Sn2BrF3 in P-3m1; HSE06; unit-cell volume 145.6 Å³; number of atoms in the cell 6; volume per atom 24.26 Å³
La2Rh2Ga in Cmce; r²SCAN; volume of the unit cell 441.2 Å³; number of formula units Z 4
ScAgSe2 in P-3m1; GGA-PBEsol; unit cell volume 83.13 Å³; number of formula units Z 1
CoV2O7 in R-3; r2SCAN+U; cell volume V (hexagonal axes, Z = 3) 435.9 Å³
Mo5Cu in C2/m; r²SCAN; unit cell volume 182.8 Å³; number of formula units Z 2
Fe3N in P6322; GGA-PBEsol; conventional cell volume (8 atoms) 77.40 Å³
BaPdAgZn in R3m; MACE-MPA-0 (machine-learned potential); unit cell volume (hexagonal axes, 12 atoms) 307.1 Å³
La2Ni4ZnGa3 in P-4m2; r²SCAN; unit cell volume 172.8 Å³; number of atoms in the cell 10
PbBe3O4 in P-62c; r²SCAN; cell volume V 165.6 Å³; number of atoms in the cell 16; volume per atom 10.35 Å³
MgCdZnSe3 in P63mc; GGA-PBEsol; unit-cell volume 305.6 Å³; number of formula units Z 2; volume per atom 25.47 Å³
LaCuAl3 in Fmm2; PET-OMat-S (machine-learned potential); unit cell volume 395.1 Å³; number of atoms in the cell 20
tetragonal PbTiO3; GGA-PBEsol (remark: doubtful: it relaxed to a cell whose proportions differ from the given one's by over 8%); conventional cell volume (Z = 1) 63.17 Å³; volume per atom 12.63 Å³
BiAsO4 in I41/a; r²SCAN; unit-cell volume 304.3 Å³; number of atoms in the cell 24
P-AuBr; LDA; conventional cell volume 200.5 Å³; number of atoms in the cell 8
Mg2AgAlSe4 in I-42m; r²SCAN; volume of the conventional unit cell 407.4 Å³; number of formula units Z 2
SnO2 in P3121; SevenNet-l3i5+D3(BJ) (machine-learned potential); conventional cell volume (9 atoms) 145.9 Å³; volume per atom 16.22 Å³